First-principles data

When holes in InGa3N4 (P3m1) is calculated with HSE06 with spin–orbit coupling, the S (300 K, doping 1e+18 cm⁻³) is 625 μV K⁻¹, the S (300 K, doping 1e+19 cm⁻³) is 427 μV K⁻¹, the S (300 K, doping 1e+20 cm⁻³) is 233 μV K⁻¹ and the S (300 K, doping 1e+21 cm⁻³) is 52 μV K⁻¹.

We ran evGW@r2SCAN on hexabromodisilane (#148) (4 GPa) (remark: doubtful: the step to a band edge, which was taken from another method's bands, may not hold here) and found that its calculated minimum direct energy gap is 6.804 eV.